{"formula": "Li2Sr3V4O13", "sg": "I4/mmm", "xc": "PBE+U", "remark": "another spin order may be lower", "total spin moment per formula unit [μB]": 2.00}
{"formula": "NaNiGa2", "sg": "Cmcm", "xc": "r²SCAN+rVV10", "total magnetic moment per formula unit [Bohr magnetons]": 0.00}
{"formula": "lead fluoride sulfate (Pb2(SO4)F2)", "sg": "C2/m", "xc": "r²SCAN+rVV10", "magnetic moment per formula unit [μB]": 0.00}
{"formula": "TiNi14Si", "sg": "P4/mmm", "xc": "DFT (r2SCAN)", "total spin moment per formula unit [μB]": 6.75}
{"formula": "CaVSe3", "sg": "Pnma", "xc": "DFT (LDA)", "remark": "another spin order may be lower", "magnetic moment [μB per formula unit]": 1.01}
{"formula": "Sc2WN4", "sg": "Fd-3m", "xc": "DFT (r2SCAN)", "total magnetic moment per formula unit [μB]": 0.00}
{"formula": "Sc5GeBi2", "sg": "Pnma", "xc": "DFT (r2SCAN)", "magnetic moment [μB/formula unit]": 1.72}
{"formula": "B3N3I2", "sg": "C2", "xc": "r²SCAN+rVV10", "net magnetic moment [μB per formula unit]": 0.00}
{"formula": "YZnIn6P8", "sg": "F-43m", "xc": "DFT (r2SCAN)", "magnetic moment [μB per formula unit]": 0.00}
{"formula": "PbCu2HgTeS3", "sg": "Cm", "xc": "DFT (r2SCAN)", "net magnetic moment [μB/formula unit]": 0.00}
{"formula": "Au2HfS3", "sg": "P2_1/m", "xc": "r²SCAN+rVV10", "total magnetic moment [μB per formula unit]": 0.00}
{"formula": "Ba2SrWO6", "sg": "I4/m", "xc": "hybrid DFT (HSE06)", "total magnetic moment [μB/formula unit]": 0.00}